Calculated properties

According to r2SCAN+D3(BJ), PtV2S6 in C2/m (-1% uniaxial strain along [010]) has a maximum distance from V to its first-shell neighbors of 2.479 Å and an average Poisson strain of 0.187 %.